Calculated properties

With diffusion Monte Carlo on cohesion (with LDA's fixed nodes, against r²SCAN), we obtain for Rb2K(CO3)F in C2 a DMC correction to E_coh of 0.01 eV per atom.

With diffusion Monte Carlo on cohesion (with LDA's fixed nodes, against r²SCAN), we obtain for B1 strontium sulfide a DMC correction to E_coh of -0.06 eV per atom.